Computed values

We ran DFT (r2SCAN) on La₂YAl₂ in Immm and found that its ε_2^inter(0.5 eV) is 54, its ε_2^inter(0.75 eV) is 44, its ε_2^inter(1 eV) is 38, its ε_2^inter(1.25 eV) is 27, its ε_2^inter(1.5 eV) is 24 and its ε_2^inter(2 eV) is 20. We ran DFT (r2SCAN) on Pd₅SiSb in P4/mmm and found that its ε_2^inter(3 eV) is 12 and its ε_2^inter(5 eV) is 6.4. When Ba₃Cu₄Si₂ in C2/m is calculated with DFT (r2SCAN), the ε_2^inter(3 eV) is 7.6 and the ε_2^inter(5 eV) is 4.9. When Hf₃Zn₃C in Fd-3m is calculated with DFT (r2SCAN), the ε_2^inter(0.5 eV) is 53, the ε_2^inter(0.75 eV) is 42, the ε_2^inter(1 eV) is 44, the ε_2^inter(1.25 eV) is 30, the ε_2^inter(1.5 eV) is 25 and the ε_2^inter(2 eV) is 19. We ran r2SCAN+rVV10 on Ca2RhP in R3m and found that its ε_2^inter(0.5 eV) is 27, its ε_2^inter(0.75 eV) is 41, its ε_2^inter(1 eV) is 26, its ε_2^inter(1.25 eV) is 16, its ε_2^inter(1.5 eV) is 5.2 and its ε_2^inter(2 eV) is 4.4. When CaPd₅Au₂ in I4/mmm is calculated with DFT (r2SCAN), the ε_2^inter(0.5 eV) is 93, the ε_2^inter(0.75 eV) is 46, the ε_2^inter(1 eV) is 31, the ε_2^inter(1.25 eV) is 23, the ε_2^inter(1.5 eV) is 19 and the ε_2^inter(2 eV) is 15. When Sr₃CaRh in Ima2 is calculated with DFT (r2SCAN), the ε_2^inter(0.5 eV) is 53, the ε_2^inter(0.75 eV) is 46, the ε_2^inter(1 eV) is 31, the ε_2^inter(1.25 eV) is 17, the ε_2^inter(1.5 eV) is 12 and the ε_2^inter(2 eV) is 7.5. When La₂NiRh₂Si₃ in Amm2 is calculated with DFT (r2SCAN), the ε_2^inter(3 eV) is 12 and the ε_2^inter(5 eV) is 8.7. We ran DFT (r2SCAN) on Sr₂Pd₅Ag₁₂ in R-3m and found that its ε_2^inter(0.5 eV) is 74, its ε_2^inter(0.75 eV) is 34, its ε_2^inter(1 eV) is 23, its ε_2^inter(1.25 eV) is 19, its ε_2^inter(1.5 eV) is 15 and its ε_2^inter(2 eV) is 10. When ThCr2Si2-type BaRh₂As₂ in I4/mmm is calculated with DFT (r2SCAN), the ε_2^inter(3 eV) is 11 and the ε_2^inter(5 eV) is 7.1. When Ba2Pd2Ag in C2/c is calculated with DFT (r2SCAN), the ε_2^inter(3 eV) is 9.8 and the ε_2^inter(5 eV) is 4.6. We ran DFT (r2SCAN) on Hf₃Ru₄Sn in Pmmm and found that its ε_2^inter(3 eV) is 18 and its ε_2^inter(5 eV) is 14. We ran DFT (r2SCAN) on Sc₃RhGa₃Si₂ in P-62m and found that its ε_2^inter(0.5 eV) is 34, its ε_2^inter(0.75 eV) is 13, its ε_2^inter(1 eV) is 21, its ε_2^inter(1.25 eV) is 20, its ε_2^inter(1.5 eV) is 20 and its ε_2^inter(2 eV) is 21. When Mo₄Rh₅Zn in P4/mmm is calculated with DFT (r2SCAN), the ε_2^inter(3 eV) is 26 and the ε_2^inter(5 eV) is 9.6. When Mg₅In₂Sn₂ in C2/m is calculated with DFT (r2SCAN), the ε_2^inter(0.5 eV) is 91, the ε_2^inter(0.75 eV) is 57, the ε_2^inter(1 eV) is 53, the ε_2^inter(1.25 eV) is 45, the ε_2^inter(1.5 eV) is 37 and the ε_2^inter(2 eV) is 29. We ran DFT (r2SCAN) on Sr₃Ga₂Si₃ in Cmcm and found that its ε_2^inter(0.5 eV) is 37, its ε_2^inter(0.75 eV) is 31, its ε_2^inter(1 eV) is 16, its ε_2^inter(1.25 eV) is 13, its ε_2^inter(1.5 eV) is 9.6 and its ε_2^inter(2 eV) is 13. When Nb₇Mo₅ in Cmmm is calculated with DFT (r2SCAN), the ε_2^inter(3 eV) is 19 and the ε_2^inter(5 eV) is 20. When Sc5Sb4S in I4/mmm is calculated with DFT (r2SCAN), the ε_2^inter(0.5 eV) is 25, the ε_2^inter(0.75 eV) is 14, the ε_2^inter(1 eV) is 13, the ε_2^inter(1.25 eV) is 11, the ε_2^inter(1.5 eV) is 12 and the ε_2^inter(2 eV) is 14. When MnFeRh₄Ga₂ in P4/mmm is calculated with DFT (r2SCAN), the ε_2^inter(0.5 eV) is 9.4, the ε_2^inter(0.75 eV) is 19, the ε_2^inter(1 eV) is 23, the ε_2^inter(1.25 eV) is 27, the ε_2^inter(1.5 eV) is 28 and the ε_2^inter(2 eV) is 23. When Rh₄ZnSi₂ in P4/mmm is calculated with DFT (r2SCAN), the ε_2^inter(0.5 eV) is 19, the ε_2^inter(0.75 eV) is 15, the ε_2^inter(1 eV) is 16, the ε_2^inter(1.25 eV) is 16, the ε_2^inter(1.5 eV) is 17 and the ε_2^inter(2 eV) is 15. We ran DFT (r2SCAN) on Y₂Rh₄Ga₅ in Fmmm and found that its ε_2^inter(3 eV) is 11 and its ε_2^inter(5 eV) is 7.0. We ran r2SCAN+rVV10 on La₂GeBi in Cmcm and found that its ε_2^inter(3 eV) is 13 and its ε_2^inter(5 eV) is 9.7. We ran DFT (r2SCAN) on Mg₃Zr₂Ti₂ in Cmmm and found that its ε_2^inter(3 eV) is 12 and its ε_2^inter(5 eV) is 3.7. When Sc₂PdGa₉ in P4/mmm is calculated with DFT (r2SCAN), the ε_2^inter(3 eV) is 15 and the ε_2^inter(5 eV) is 9.0. We ran DFT (r2SCAN) on CeAgAsO in P4/nmm and found that its ε_2^inter(3 eV) is 3.0 and its ε_2^inter(5 eV) is 7.7. When GdFe2B2 in I4/mmm is calculated with DFT (r2SCAN), the ε_2^inter(0.5 eV) is 48, the ε_2^inter(0.75 eV) is 31, the ε_2^inter(1 eV) is 26, the ε_2^inter(1.25 eV) is 25, the ε_2^inter(1.5 eV) is 24 and the ε_2^inter(2 eV) is 16. We ran DFT (r2SCAN) on BaCa₂RhIn in P4/mmm and found that its ε_2^inter(0.5 eV) is 29, its ε_2^inter(0.75 eV) is 16, its ε_2^inter(1 eV) is 14, its ε_2^inter(1.25 eV) is 14, its ε_2^inter(1.5 eV) is 12 and its ε_2^inter(2 eV) is 12. We ran DFT (r2SCAN) on VNiRhPt in I-4m2 and found that its ε_2^inter(3 eV) is 22 and its ε_2^inter(5 eV) is 6.4. When Ca₃Pd₇B₂ in R-3m is calculated with DFT (r2SCAN), the ε_2^inter(3 eV) is 8.3 and the ε_2^inter(5 eV) is 5.5. When Sr₅Ga₅Bi in P-6m2 is calculated with DFT (r2SCAN), the ε_2^inter(3 eV) is 13 and the ε_2^inter(5 eV) is 5.9. We ran r2SCAN+rVV10 on SrInP in Pnma and found that its ε_2^inter(0.5 eV) is 12, its ε_2^inter(0.75 eV) is 8.2, its ε_2^inter(1 eV) is 5.4, its ε_2^inter(1.25 eV) is 4.2, its ε_2^inter(1.5 eV) is 3.6 and its ε_2^inter(2 eV) is 6.8. When ordered Mg₀.₅Zn₀.₅Pt in P4/mmm is calculated with DFT (r2SCAN), the ε_2^inter(0.5 eV) is 92, the ε_2^inter(0.75 eV) is 24, the ε_2^inter(1 eV) is 16, the ε_2^inter(1.25 eV) is 15, the ε_2^inter(1.5 eV) is 17 and the ε_2^inter(2 eV) is 16.